DFT results

formula & symmetry & theory & result \\
\hline
La2NiAl4Ge2 & I4/mmm & PET-OMat-S (machine-learned potential) & unit-cell volume 368.1 Å³; number of formula units Z 2 \\
HfSn₃O₈ & Pmmm & PET-OMAD-S+D3(BJ) (machine-learned potential) & unit-cell volume 128.6 Å³; number of formula units Z 1 \\
Mg3PdAu5Zn3 & Imm2 & DFT (PBEsol) & unit-cell volume (Z = 2) 381.1 Å³ \\
1T'-tantalum(IV) telluride & - & PBE+D3(BJ) & unit-cell volume (18 atoms) 454.0 Å³ \\
rhombohedral calcium monouranate & - & r2SCAN+rVV10 & unit-cell volume (hexagonal axes, Z = 3) 226.6 Å³; volume per atom 12.59 Å³ \\
BiInSe₃ & R3m & PBE+D3(BJ) & unit-cell volume (hexagonal axes) 397.5 Å³; number of formula units Z 3 \\
LaScNb₂O₈ & I4̄ & vdW-DF & unit-cell volume (24 atoms) 318.8 Å³ \\
CaZrAs₂O₈ & C2/m & MACE-MPA-0 (machine-learned potential) & unit-cell volume 360.5 Å³; number of atoms in the cell 24 \\
KYbO2 & R-3m & DFT (r2SCAN) & unit-cell volume (hexagonal axes) 184.4 Å³; number of formula units Z 3; volume per atom 15.37 Å³ \\
RhCuZnIn & F4̄3m & DFT (r2SCAN) & unit-cell volume (16 atoms) 236.5 Å³ \\
Zr2AlN & P63/mmc & PET-OMAD-S (machine-learned potential) & unit-cell volume 128.5 Å³; number of formula units Z 2; volume per atom 16.07 Å³ \\
La₃WO₇ & Cmcm & hybrid DFT (HSE06) & unit-cell volume (44 atoms) 648.6 Å³; volume per atom 14.74 Å³ \\
ScTe₂ & C2/m & DFT (PBEsol) & unit-cell volume (Z = 4) 311.2 Å³ \\
L12 Pt3Zn & Pm-3m & SevenNet-l3i5 (machine-learned potential) & unit-cell volume 60.97 Å³; number of formula units Z 1; volume per atom 15.24 Å³ \\
Ti₃NbGa₂ & P4/mmm & DFT (r2SCAN) & unit-cell volume (6 atoms) 97.98 Å³ \\
SnGe₃S₂Se₂ & R3m & hybrid DFT (HSE06) & unit-cell volume (hexagonal axes) 560.7 Å³; number of formula units Z 3 \\
K₃Te₇ & C2/m & DFT (r2SCAN) & unit-cell volume (40 atoms) 1589 Å³ \\
Cu₄InSn₂Bi & Pmm2 & MACE-MPA-0 (machine-learned potential) & unit-cell volume (8 atoms) 159.3 Å³; volume per atom 19.91 Å³ \\
SrMgCuAs₂ & P3m1 & RPBE & unit-cell volume 120.6 Å³; number of formula units Z 1 \\
MgGeAs2 & I-42d & hybrid DFT (HSE06) & unit-cell volume 395.5 Å³; number of formula units Z 4 \\
Cs₃BaPb₂Po(CO₃)₂F₃ & P3m1 & PBE0 & unit-cell volume 405.2 Å³; number of atoms in the cell 18; volume per atom 22.51 Å³ \\
HfZrTi2N4O2 & P1 & DFT (PBE) & unit-cell volume (10 atoms) 117.5 Å³; volume per atom 11.75 Å³ \\
Rb₃RuCl₇ & P4/mbm & r2SCAN+rVV10 & unit-cell volume (22 atoms) 633.8 Å³ \\
chalcopyrite-type CuPN₂ & - & AM05 & unit-cell volume 153.3 Å³; number of atoms in the cell 16 \\